[PET-OMAD-S (machine-learned potential)] tetragonal IrHg₂ in P4/mmm, no. 123: C44 = 68.82 GPa, Poisson's ratio (Voigt–Reuss–Hill average) = 0.325, aggregate compressional wave velocity VP = 3.514 km s⁻¹, S-wave velocity of the polycrystalline material = 1.788 km s⁻¹, elastic Debye temperature θD = 216.7 K
[DFT-HSE06] Bi2SiTe4 in R-3m: computed band gap = 0.88 eV
[r²SCAN+rVV10] nevskite (BiSe): enthalpy of formation = -0.36 eV/atom [measured: formation enthalpy -48.1 kJ/mol, or -0.249 eV/atom (298.15 K, direct synthesis calorimetry)]
[DFT-r2SCAN] Rb2NaRhF6 in Fm-3m: B0 = 49 GPa